Simulation summary

With r2SCAN+rVV10, we obtain for Bi1 Cs2 F6 Tl1 (Fm-3m) a mass density of 5.76 g/cm^3 and a cohesion energy of 3.81 eV per atom.

With PBE+D3(BJ), we obtain for the (11-20) surface of Al4P2AsSb (R3m) (6.0 Å film) (remark: doubtful: it includes the strain energy of another functional's geometry) a surface energy per unit area of 0.94 J/m2.

With PBE, we obtain for C1 N1 Nb1 V1 (P3m1) a heat of formation of -0.74 eV per atom.

With r2SCAN, from the Fermi surface, we obtain for Bi4 Nb1 Rb1 Ti2 (C2/m) an average plasma frequency of 2.16 eV.

Calculations on V2F5 (P21/c) with r2SCAN+U yield a net magnetic moment μ of 0.71 μB per atom.

Calculations on Cd1 In4 Mg1 Se8 (F-43m) with r2SCAN yield a net magnetic moment μ of 0.00 μB per atom.

Calculations on Ca1 N6 (C2/c) with HSE06 yield a calculated smallest direct band-gap energy E$_g$,dir of 5.06 eV.

With phonons alone in r2SCAN, at 300 K, we obtain for shandite-type Pd$_3$Pb$_2$Se$_2$ an electron MFP at 300 K from r²SCAN of 6.3 nm.

Calculations on Be1 O3 Si1 (Aem2) (gap: G0W0, wavelength: 160, thickness: 500) with an independent-particle absorption spectrum (r2SCAN, shifted to G0W0's gap) yield a calculated absorption onset relative to the band gap of 1.31 eV, a refractive index at 160 nm of 1.63 and a birefringence at a wavelength of 160 nm of 0.009.

With PBEsol, we obtain for HfNiSi (F-43m) (remark: doubtful) a ⟨ε$_∞$⟩ of 19.63 and a polarization-averaged long-wavelength refractive index of 4.431.

With a learned potential, quasi-harmonic to first order, on a structure that the potential relaxed and DFT didn't, we obtain for As2 Ge1 Zn1 (I-42d) an orientationally averaged coefficient of linear thermal expansion α at 300 K from a machine-learned interatomic potential of 6.6 10⁻⁶/K, a mean α$_L$ (ML potential, 300–1000 K) of 7.1 10⁻⁶/K, an average Grüneisen parameter at 300 K from a machine-learning potential of 0.83, a MLIP-predicted isochoric thermal pressure coefficient at 300 K of 1.42 MPa/K, a linear thermal expansion coefficient along the a axis at 300 K from a machine-learning potential of 7.4 10⁻⁶/K and a coefficient of thermal expansion in the b direction at 300 K calculated with a machine learning interatomic potential of 7.4 10⁻⁶/K.

With PET-OMAD-S (machine-learned potential), we obtain for hcp Y (P6$_3$/mmc) (at p = 2 GPa) a bulk modulus K of 41 GPa. When Y (hcp, P63/mmc) at ambient pressure is measured, the bulk modulus is 40 GPa (equation of state fit).

With r2SCAN, we obtain for Bi2 In1 Ir2 (P6$_3$/mmc) a bulk modulus K of 114 GPa.

Calculations on As4 Pt3 Th3 (I-43d) with PBE yield a calculated smallest direct band-gap energy E$_g$,dir of 0.94 eV.

Calculations on D022 NbAl$_3$ (at p = 5 GPa) with PBEsol yield a ΔV/V of -3.436 %.

With PBEsol, we obtain for A15 V3Pt (Pm-3n) a N(E) within ~0.2 eV of E$_F$ of 1.343 states/eV per atom.

Calculations on B6 Th1 Zr2 (P6/mmm) with r2SCAN yield a r2SCAN resistivity of a square wire of width 8 nm at 300 K of 31.9 μΩ cm.

Calculations on Fe1 I1 Ni1 O6 (P4$_2$nm) with r2SCAN+U yield a heat of formation of -0.98 eV per atom.

With r2SCAN, we obtain for CsRbHfCl6 (P3m1) an atomic volume of 30.2 Å³/atom.

Calculations on C (Fd-3m) (at 9 GPa) with GW (G₀W₀@PBE) yield a calculated minimum direct band gap of 7.503 eV. In the lab, C (diamond, Fd-3m) at ambient pressure shows a smallest direct gap of 7.4 eV (300 K).

Calculations on Ag1 S1 Te1 (P2$_1$3) with PBEsol yield an atomic volume of 22.8 Å³/atom.

With HSE06, we obtain for Br3 I1 Zr2 (P-6m2) a calculated smallest direct band-gap energy E$_g$,dir of 1.59 eV.

Calculations on Au3 Cs1 Te2 (P-3m1) with r2SCAN yield an atomic volume of 35.8 Å³/atom.

Calculations on CsAuClF2 (C2/m) with r2SCAN+rVV10 yield a mass density of 5.35 g/cm^3 and a formation energy with respect to competing phases of 45 meV per atom.